Task: estimate the r2SCAN on a learned potential's paths result for Ge migration by the vacancy mechanism in C54 TiGe2 (space group Fddd) (path: the easiest that leads in all three directions).
Answer: migration barrier in all three directions 0.47 eV

Q: What does r2SCAN on a learned potential's paths give for Ni migration by the vacancy mechanism in D019 ZrNi3 (space group P63/mmc) (path: the easiest that leads in all three directions)?
A: The migration barrier in all three directions is 2.32 eV.

Q: What does r2SCAN on a learned potential's paths give for migration of the N vacancy in GaAl3N4 (space group Cm) (ion charge: -3, path: the easiest that leads in all three directions)?
A: The migration barrier in all three directions is 3.39 eV.

Task: estimate the r2SCAN+rVV10 on a learned potential's paths result for migration of the Ag vacancy in AgHgSI (space group Pmma) (ion charge: 1, path: the easiest that leads in all three directions).
Answer: migration barrier in all three directions 0.88 eV

Q: What does r2SCAN on a learned potential's paths give for C migration by the vacancy mechanism in Hf4TiC5 (space group I4/m) (path: the easiest that leads in all three directions)?
A: The migration barrier in all three directions is 4.07 eV.